Calculated properties

With DFT (r2SCAN), we obtain for ErFe2Ge2 [I4/mmm] an E_above_hull of 0.0 meV per atom, a N(E$_F$) of 0.31 per eV per atom, a bare electronic specific heat coefficient γ of 3.70 mJ/(mol K²), a density ρ of 8.59 g cm⁻³ and a net magnetic moment excluding 4f moments of 5.27 μB per formula unit.

With DFT (r2SCAN), we obtain for monoclinic Ca$_2$Ir$_2$InSn$_3$ [Cm, no. 8] an E_above_hull of 0.0 meV per atom, an E$_{coh}$ of 4.45 eV per atom, a N(E$_F$) of 0.39 per eV per atom, a bare electronic specific heat coefficient γ of 7.44 mJ/(mol K²), a density ρ of 8.72 g cm⁻³ and a formation energy with SOC of -0.613 eV per atom.

Calculations on tetragonal ZrAg$_2$Zn [P4mm, no. 99] with DFT (r2SCAN) yield an E_above_hull of 89 meV per atom, an E$_{coh}$ of 3.31 eV per atom, a N(E$_F$) of 0.71 per eV per atom, a bare electronic specific heat coefficient γ of 6.72 mJ/(mol K²) and a density ρ of 8.69 g cm⁻³.

With DFT (r2SCAN), we obtain for Gd2B5 [P21/c] an E_above_hull of 0.0 meV per atom, an E$_{coh}$ of 6.20 eV per atom, a N(E$_F$) of 0.16 per eV per atom, a bare electronic specific heat coefficient γ of 2.66 mJ/(mol K²) and a density ρ of 6.84 g cm⁻³. Measurements on it find a density of 6.74 g/cm³ (monoclinic).

With DFT (r2SCAN), we obtain for monoclinic Y$_6$RhS$_5$ [C2/m, no. 12] an E_above_hull of 5 meV per atom, an E$_{coh}$ of 5.77 eV per atom, a N(E$_F$) of 0.54 per eV per atom, a bare electronic specific heat coefficient γ of 15.4 mJ/(mol K²) and a density ρ of 5.08 g cm⁻³.

With DFT (r2SCAN), we obtain for monoclinic CsCa(CO$_3$)$_2$ [C2/c, no. 15] an E_above_hull of 65 meV per atom, an E$_{coh}$ of 5.45 eV per atom, a N(E$_F$) of 0.52 per eV per atom, a bare electronic specific heat coefficient γ of 12.3 mJ/(mol K²) and a density ρ of 3.07 g cm⁻³.

Calculations on tetragonal MgTi$_2$Pt$_9$ [P4/mmm, no. 123] with DFT (r2SCAN) yield an E_above_hull of 0.0 meV per atom, an E$_{coh}$ of 6.05 eV per atom, a N(E$_F$) of 0.55 per eV per atom, a bare electronic specific heat coefficient γ of 15.5 mJ/(mol K²), a density ρ of 17.23 g cm⁻³ and a formation energy with SOC of -0.844 eV per atom.

With r²SCAN+rVV10, we obtain for tetragonal SrFeSi [P4/nmm, no. 129] an E_above_hull of 130 meV per atom, an E$_{coh}$ of 4.15 eV per atom, a N(E$_F$) of 0.38 per eV per atom, a bare electronic specific heat coefficient γ of 2.67 mJ/(mol K²) and a density ρ of 3.95 g cm⁻³.

Calculations on orthorhombic ScZn [Pnma, no. 62] with DFT (r2SCAN) yield an E_above_hull of 45 meV per atom, an E$_{coh}$ of 3.11 eV per atom, a N(E$_F$) of 0.78 per eV per atom, a bare electronic specific heat coefficient γ of 3.70 mJ/(mol K²) and a density ρ of 4.99 g cm⁻³.

With DFT (r2SCAN), we obtain for rhombohedral Th$_2$Ni$_7$ [R$\bar{3}$m, no. 166] an E_above_hull of 0.0 meV per atom, an E$_{coh}$ of 5.32 eV per atom, a N(E$_F$) of 0.75 per eV per atom, a bare electronic specific heat coefficient γ of 15.93 mJ/(mol K²), a density ρ of 11.17 g cm⁻³ and a formation energy with SOC of -0.388 eV per atom.

With DFT (r2SCAN), we obtain for tetragonal CaNiIrGe$_2$ [I$\bar{4}$m2, no. 119] an E_above_hull of 28 meV per atom, an E$_{coh}$ of 4.94 eV per atom, a N(E$_F$) of 0.41 per eV per atom, a bare electronic specific heat coefficient γ of 4.90 mJ/(mol K²), a density ρ of 8.42 g cm⁻³ and a formation energy with SOC of -0.613 eV per atom.

With DFT (r2SCAN), we obtain for orthorhombic HfCoIn [Cmcm, no. 63] an E_above_hull of 69 meV per atom, an E$_{coh}$ of 4.76 eV per atom, a N(E$_F$) of 0.38 per eV per atom, a bare electronic specific heat coefficient γ of 2.67 mJ/(mol K²), a density ρ of 10.67 g cm⁻³ and a formation energy with SOC of -0.270 eV per atom.

With r²SCAN+rVV10, we obtain for tetragonal CaLa$_2$BiN [P4/mmm, no. 123] an E_above_hull of 72 meV per atom, an E$_{coh}$ of 4.76 eV per atom, a N(E$_F$) of 0.64 per eV per atom, a bare electronic specific heat coefficient γ of 7.55 mJ/(mol K²), a density ρ of 7.04 g cm⁻³ and a formation energy with SOC of -1.141 eV per atom.

With DFT (r2SCAN), we obtain for EuIrIn4 [Cmcm] an E_above_hull of 12 meV per atom, an E$_{coh}$ of 3.64 eV per atom, a N(E$_F$) of 0.50 per eV per atom, a bare electronic specific heat coefficient γ of 7.08 mJ/(mol K²), a density ρ of 9.38 g cm⁻³ and a formation energy with SOC of -0.492 eV per atom.

Calculations on orthorhombic Cr$_2$TeSe$_2$ [Immm, no. 71] with DFT (r2SCAN) yield an E_above_hull of 114 meV per atom, an E$_{coh}$ of 3.46 eV per atom, a N(E$_F$) of 0.30 per eV per atom, a bare electronic specific heat coefficient γ of 3.55 mJ/(mol K²), a density ρ of 5.59 g cm⁻³ and a formation energy with SOC of -0.593 eV per atom.

With DFT (r2SCAN), we obtain for GaTi5S8 [Cm] an E_above_hull of 71 meV per atom, an E$_{coh}$ of 5.02 eV per atom, a N(E$_F$) of 0.40 per eV per atom, a bare electronic specific heat coefficient γ of 13.3 mJ/(mol K²) and a density ρ of 3.56 g cm⁻³.

With DFT (r2SCAN), we obtain for Heusler Co$_2$NbSn an E_above_hull of 95 meV per atom, an E$_{coh}$ of 4.92 eV per atom, a N(E$_F$) of 0.35 per eV per atom, a bare electronic specific heat coefficient γ of 3.28 mJ/(mol K²), a density ρ of 9.36 g cm⁻³ and a formation energy with SOC of -0.128 eV per atom. In experiments on it, the density is 9.43 g/cm³ (AlCu2Mn type, X-ray density).

Calculations on tetragonal NbNi$_{12}$Ge$_3$ [P4/mmm, no. 123] with DFT (r2SCAN) yield an E_above_hull of 5 meV per atom, an E$_{coh}$ of 4.87 eV per atom, a N(E$_F$) of 0.22 per eV per atom, a bare electronic specific heat coefficient γ of 8.5 mJ/(mol K²) and a density ρ of 9.33 g cm⁻³.

With DFT (r2SCAN), we obtain for tetragonal Ti$_2$NbPtN [P4/mmm, no. 123] an E_above_hull of 90 meV per atom, an E$_{coh}$ of 6.40 eV per atom, a N(E$_F$) of 0.57 per eV per atom, a bare electronic specific heat coefficient γ of 6.70 mJ/(mol K²), a density ρ of 9.39 g cm⁻³ and a formation energy with SOC of -1.143 eV per atom.

With r²SCAN+rVV10, we obtain for rhombohedral Pd$_3$RhSe$_8$ [R$\bar{3}$m, no. 166] an E_above_hull of 53 meV per atom, an E$_{coh}$ of 3.72 eV per atom, a N(E$_F$) of 0.30 per eV per atom, a bare electronic specific heat coefficient γ of 8.6 mJ/(mol K²) and a density ρ of 6.79 g cm⁻³.

With DFT (r2SCAN), we obtain for cubic Pt$_4$InSn$_{12}$ [Im$\bar{3}$, no. 204] an E_above_hull of 73 meV per atom, an E$_{coh}$ of 4.04 eV per atom, a N(E$_F$) of 0.38 per eV per atom, a bare electronic specific heat coefficient γ of 15.3 mJ/(mol K²), a density ρ of 9.00 g cm⁻³ and a formation energy with SOC of -0.250 eV per atom.

Calculations on HfCu2 [I4/mmm] with DFT (r2SCAN) yield an E_above_hull of 60 meV per atom, an E$_{coh}$ of 4.84 eV per atom, a N(E$_F$) of 0.47 per eV per atom, a bare electronic specific heat coefficient γ of 3.30 mJ/(mol K²), a density ρ of 11.4 g cm⁻³ and a formation energy with SOC of -0.123 eV per atom.

With r²SCAN+rVV10, we obtain for tetragonal AgCu$_2$SnTe$_4$ [I$\bar{4}$2m, no. 121] an E_above_hull of 11 meV per atom, an E$_{coh}$ of 3.25 eV per atom, a N(E$_F$) of 0.45 per eV per atom, a bare electronic specific heat coefficient γ of 8.48 mJ/(mol K²), a density ρ of 6.24 g cm⁻³ and a formation energy with SOC of -0.131 eV per atom.

Calculations on orthorhombic La$_3$Pd$_2$Ge$_3$ [Cmcm, no. 63] with DFT (r2SCAN) yield an E_above_hull of 0.0 meV per atom, an E$_{coh}$ of 4.96 eV per atom, a N(E$_F$) of 0.43 per eV per atom, a bare electronic specific heat coefficient γ of 8.08 mJ/(mol K²) and a density ρ of 7.29 g cm⁻³.